Computed values

Calculations on cubic Li7Ag3Ga2Sn4 (space group P-43m, #215) with r2SCAN+rVV10 yield a unit-cell volume of 285.1 Å³ and a number of atoms in the cell of 16.